crystal & functional & shortest distance across the interface [Å] & interface dipole Δ [eV] \\
\hline
NiB (010) [Cmcm]/Hg$_3$S$_2$Cl$_2$ (100) [I2$_1$3] & r2SCAN+rVV10 & 2.28 & -0.26 \\